Simulation summary

crystal, symmetry, system, method, remark, result
Co2Pt2CuRu2, Pm, -, r²SCAN, -, theoretical density 13.81 g/cm3; average nearest-neighbor distance ⟨dNN⟩ 2.530 Å; lattice constant a 4.634 Å; b 2.670 Å; cell parameter along the c axis 15.11 Å; angle between the a and c axes of the conventional cell 95.31 °
SnCd2Hg2Se5, I-4m2, -, r²SCAN, -, theoretical density 6.134 g/cm3; average nearest-neighbor distance ⟨dNN⟩ 2.692 Å; lattice constant a 4.403 Å; cell parameter along the c axis 31.83 Å; average Sn-site bond length (4 nearest neighbors) 2.902 Å
Sc3InS, Pnma, -, r²SCAN, -, theoretical density 4.40 g/cm3
amorphous titanium aluminum oxide (Ti0.73Al0.27O1.865), -, -, r²SCAN+rVV10, a learned potential made the glass, mass per unit volume 3.78 g/cm3
AuBO2, Fmmm, -, PBEsol, -, theoretical density 7.250 g/cm3; average nearest-neighbor distance ⟨dNN⟩ 1.625 Å; lattice constant a 4.114 Å; b 9.552 Å; cell parameter along the c axis 11.18 Å; average Au-site bond length (2 nearest neighbors) 2.058 Å
"a-SiZrON (30.6 at.% Si, 5.8 at.% Zr, 45.2 at.% O and 18.4 at.% N)", -, -, r²SCAN+rVV10, a learned potential made the glass, density (d) 3.004 g/cm3; E 107.691 GPa; cation coordination number (mean) 4.196; average distance between bonded atoms 1.748 Å; energy of formation ΔEf -2.417 eV atom⁻¹
Ir2MoO7, P21/c, -, r²SCAN+rVV10, -, theoretical density 8.83 g/cm3; ΔE vs. competing phases 44 meV atom⁻¹; cohesion energy 5.50 eV atom⁻¹; total density of states (TDOS) at EF 0.35 per eV per atom
a-IGO (Ga:In = 64:36), -, -, r²SCAN+rVV10, a learned potential made the glass, density (d) 5.868 g/cm3; E 115.838 GPa; cation coordination number (mean) 4.925; average distance between bonded atoms 1.993 Å; energy of formation ΔEf -1.928 eV atom⁻¹
Zr2TaMn3, P4/mmm, -, PBEsol, -, theoretical density 9.786 g/cm3; average nearest-neighbor distance ⟨dNN⟩ 2.665 Å; lattice constant a 3.095 Å; cell parameter along the c axis 9.356 Å; average Zr-site bond length (14 nearest neighbors) 2.884 Å
amorphous tin gallium indium zinc oxide (Sn0.61Ga0.18In0.12Zn0.09O1.76), -, -, r²SCAN+rVV10, a learned potential made the glass, density (d) 6.411 g/cm3; E 126.518 GPa; cation coordination number (mean) 5.537; average distance between bonded atoms 2.046 Å; energy of formation ΔEf -1.781 eV atom⁻¹
InSi, F-43m, -, r²SCAN, -, theoretical density 4.30 g/cm3; ΔE vs. competing phases 456 meV atom⁻¹; cohesion energy 3.08 eV atom⁻¹; total density of states (TDOS) at EF 0.66 per eV per atom
amorphous yttrium lutetium hafnium oxide (Y0.53Lu0.27Hf0.2O1.6), -, -, r²SCAN+rVV10, a learned potential made the glass, mass per unit volume 7.09 g/cm3
PbZn3Se2Te2, Cm, -, HSE06, -, theoretical density 5.735 g/cm3; average nearest-neighbor distance ⟨dNN⟩ 2.564 Å; lattice constant a 15.70 Å; b 4.317 Å; cell parameter along the c axis 8.039 Å; angle between the a and c axes of the conventional cell 119.8 °
CSe, P2_13, -, HSE06+D3, -, theoretical density 2.061 g/cm3; average nearest-neighbor distance ⟨dNN⟩ 1.660 Å; average distance from the Se site to the atoms in its nearest-neighbour shell 1.660 Å
Ta3VC4, Pm-3m, -, r²SCAN, -, theoretical density 12.38 g/cm3; ΔE vs. competing phases 18 meV atom⁻¹; cohesion energy 8.02 eV atom⁻¹; total density of states (TDOS) at EF 0.32 per eV per atom
NbZn15, P-6m2, -, r²SCAN, -, theoretical density 7.67 g/cm3
"a-HfSiON (26.3 at.% Hf, 8.8 at.% Si, 54.5 at.% O and 10.4 at.% N)", -, -, r²SCAN+rVV10, a learned potential made the glass, mass per unit volume 7.90 g/cm3
YMg2, Fd-3m, -, r²SCAN, -, theoretical density 2.92 g/cm3; ΔE vs. competing phases -7 meV atom⁻¹; cohesion energy 2.62 eV atom⁻¹; total density of states (TDOS) at EF 0.96 per eV per atom
Nb4Pb2C3, P-3m1, -, r²SCAN, -, theoretical density 9.19 g/cm3; cohesion energy 6.47 eV atom⁻¹; total density of states (TDOS) at EF 0.305 per eV per atom
FeCo2NiPd, P-1, "P-1-type order, 60% pairs of dissimilar atoms", PBEsol, -, theoretical density 9.776 g/cm3; average nearest-neighbor distance ⟨dNN⟩ 2.451 Å; lattice constant a 4.396 Å; b 5.059 Å; cell parameter along the c axis 5.671 Å
ZnNiTcO4, C222_1, -, r²SCAN+U, -, theoretical density 6.30 g/cm3; ΔE vs. competing phases -14 meV atom⁻¹
Hf8C3N2, C2/m, -, r²SCAN, -, theoretical density 12.88 g/cm3; ΔE vs. competing phases 18 meV atom⁻¹; cohesion energy 7.61 eV atom⁻¹; total density of states (TDOS) at EF 0.37 per eV per atom
Zr15WN16, P-6m2, -, r²SCAN, -, theoretical density 7.73 g/cm3; cohesion energy 7.13 eV atom⁻¹; total density of states (TDOS) at EF 0.31 per eV per atom
Na2PdP2O7, C2/c, -, r²SCAN+rVV10, -, theoretical density 3.58 g/cm3; cohesion energy 4.95 eV atom⁻¹